Within CHGNet 0.3.0+D3(BJ) (machine-learned potential), a sheet of WMoO4 in Cm (1 layer) is found to have an energy of cleavage of 0.35 J/m^2.

A sheet of Ta2PdS6 in C2/m (2 layers) was studied in PBE+D3(BJ), where its energy of cleavage equals 0.54 J/m^2.

Within PBE+D3(BJ), a 2D sheet of CrI2 in Cmc21 (2 monolayers) is found to have an energy of cleavage of 0.29 J/m^2.

A sheet of ZrSnS4 in P2/m (2 layers) was studied in PET-OMat-S+D3(BJ) (machine-learned potential), where its energy of cleavage equals 0.38 J/m^2.

Within PET-OMAD-S+D3(BJ) (machine-learned potential), a 2D sheet of GeS2 in P42/nmc (1L) is found to have an energy of cleavage of 0.46 J/m^2.

Within PBE+D3(BJ), a 2D sheet of ZrSSe in P3m1 (2 monolayers) is found to have an energy of cleavage of 0.45 J/m^2.

Within rev-vdW-DF2, a sheet of Pt2SSe3 in Cm (1 layer) is found to have an energy of cleavage of 0.39 J/m^2.

A 2D sheet of 3R-WS2 in R3m (2 monolayers) was studied in r2SCAN+D3(BJ), where its energy of cleavage equals 0.47 J/m^2.

Within rev-vdW-DF2, a sheet of CdCl2 in R-3m (2 layers) is found to have an energy of cleavage of 0.20 J/m^2.

Within LDA, a 2D sheet of PbBrI in P3m1 (4 monolayers) is found to have an energy of cleavage of 0.14 J/m^2.

A 2D sheet of BiSbS3 in R3m (3 monolayers) was studied in PBE+D3(BJ), where its energy of cleavage equals 0.35 J/m^2.

A 2D sheet of BiSbSe3 in R3m (1L) was studied in optB86b-vdW (remark: doubtful: it includes the strain energy of another functional's geometry), where its energy of cleavage equals 0.37 J/m^2.

Within PBE+D3(BJ), a 2D sheet of HfZrTiS6 in R3 (2 monolayers) is found to have an energy of cleavage of 0.45 J/m^2.

Within MACE-MPA-0+D3(BJ) (machine-learned potential), a 2D sheet of InGaSe2 in P-3m1 (3 monolayers) is found to have an energy of cleavage of 0.31 J/m^2.

Within PET-MAD-S 1.6+D3(BJ) (machine-learned potential), a 2D sheet of 3R-MoSSe (4 monolayers) is found to have an energy of cleavage of 0.50 J/m^2.

A 2D sheet of BP in P63/mmc (2 monolayers) was studied in rev-vdW-DF2, where its energy of cleavage equals 0.38 J/m^2.

A 2D sheet of alpha-SnO (3 monolayers) was studied in PBE+D3(BJ), where its energy of cleavage equals 0.59 J/m^2.

A sheet of WMoSe4 in Pmma (4 layers) was studied in PBE+D3(BJ), where its energy of cleavage equals 0.60 J/m^2.

Within rev-vdW-DF2, a 2D sheet of GeBiSbTe4 in R3m (2 monolayers) is found to have an energy of cleavage of 0.36 J/m^2.

A 2D sheet of Bi3Se4 in R-3m (1L) was studied in LDA, where its energy of cleavage equals 0.28 J/m^2.

Within PBE+D3(BJ), a sheet of monoclinic InSe in C2/m (4 layers) is found to have an energy of cleavage of 0.53 J/m^2.

Within r2SCAN+D3(BJ), a 2D sheet of Bi3SbSe3Te3 in Cm (1L) is found to have an energy of cleavage of 0.31 J/m^2.

A 2D sheet of 3R-NbSe2 in R3m (2 monolayers) was studied in rev-vdW-DF2, where its energy of cleavage equals 0.43 J/m^2.

A 2D sheet of CaCl2 in R-3m (1L) was studied in rev-vdW-DF2, where its energy of cleavage equals 0.17 J/m^2.

A 2D sheet of Sb2Se3 in Pnma (1L) was studied in PET-OMat-S+D3(BJ) (machine-learned potential), where its energy of cleavage equals 0.53 J/m^2.

Within PBE+D3(BJ), a 2D sheet of ZrSnSe4 in P2/m (1L) is found to have an energy of cleavage of 0.39 J/m^2.

Within PBE+D3(BJ), a 2D sheet of Zr2TiS3Se3 in R3 (1L) is found to have an energy of cleavage of 0.45 J/m^2.

Within PBE+D3(BJ), a sheet of Sb2Te3 in R-3m (2 layers) is found to have an energy of cleavage of 0.48 J/m^2.

A sheet of 2H-MoTe2 in P63/mmc (3 layers) was studied in rev-vdW-DF2, where its energy of cleavage equals 0.37 J/m^2.

A sheet of 4H-SnS2 in P63mc (3 layers) was studied in PBE+D3(BJ), where its energy of cleavage equals 0.34 J/m^2.

Within PBE+D3(BJ), a 2D sheet of SnPt3S8 in P-3m1 (2 monolayers) is found to have an energy of cleavage of 0.51 J/m^2.

Within PBE+D3(BJ), a 2D sheet of Sn3S2Se4 in C2/m (2 monolayers) is found to have an energy of cleavage of 0.35 J/m^2.